We ran HISS on cubic Ga3Sc [#225] and found that its volume of the conventional unit cell is 294.3 Å³ and its number of atoms in the cell is 16.